First-principles data

## BaZrGa2Pb2 (Amm2)
PET-OMat-S (machine-learned potential) results
cell volume V (12 atoms): 348.8 Å³

## ZnPtCrO3 (P1)
r2SCAN+U results
cell volume: 817.2 Å³
number of formula units Z: 12
volume per atom: 11.35 Å³

## Mg5CuHg3 (P63/mcm)
r2SCAN results
volume of the conventional unit cell: 352.6 Å³
number of formula units Z: 2

## RuCo4NiGa2 (R-3m)
r2SCAN results
unit cell volume (hexagonal axes): 284.0 Å³
number of formula units Z: 3

## K3CmAs2S8 (C2/c)
r2SCAN+rVV10 results
volume of the conventional unit cell: 1510 Å³
number of atoms in the cell: 56

## Ra2BaCl6 (P-3m1)
r2SCAN0 results
unit cell volume: 310.4 Å³
number of formula units Z: 1

## Ti4PdN2 (Cmcm)
r2SCAN results
cell volume (28 atoms): 348.6 Å³
volume per atom: 12.45 Å³

## NaCrSiO4 (P213)
PBE+U results
volume of the conventional unit cell (28 atoms): 435.4 Å³

## Ir4Sn7Pb (P-43m)
HSE06 results
volume of the conventional unit cell (12 atoms): 259.8 Å³

## PuCd3 (Pm-3m)
PBEsol results
remark: not the ground state
cell volume (4 atoms): 96.12 Å³

## RhIr2Al3 (P4/mmm)
PBEsol results
cell volume (6 atoms): 79.64 Å³

## CaMgSi (calcium magnesium silicide) (P4/nmm)
LDA results
volume of the unit cell (6 atoms): 132.8 Å³
volume per atom: 22.13 Å³

## Sc2GaAlO6 (R3)
PBE results
conventional cell volume (hexagonal axes): 315.5 Å³
number of formula units Z: 3

## ZnGeTeO6 (P42nm)
r2SCAN results
cell volume V: 187.2 Å³
number of atoms in the cell: 18

## In4AlSb2P3 (Cm)
r2SCAN results
cell volume: 560.0 Å³
number of formula units Z: 2

## Fe2MoO6 (P21/c)
r2SCAN+U results
conventional cell volume: 426.6 Å³
number of atoms in the cell: 36